| crystal | functional | mean plasma frequency [eV] |
|---|---|---|
| Cr3Si-type OsMo<sub>3</sub> | r²SCAN, from the Fermi surface | 5.09 |